{"compound": "TlCuHfSe3", "space_group": "Cmcm, no. 63", "method": "r²SCAN+rVV10", "unit-cell volume [Å³]": 557.3, "number of atoms in the cell": 24, "volume per atom [Å³]": 23.22}